DFT results

Ni5Nb(PO4)6 [R3] by r2SCAN+U => largest sphere-integrated spin magnetic moment 1.83 μB
Al2Cu2AgNi3 [#47] by HSE06 => V/N 12.3 Å^3/atom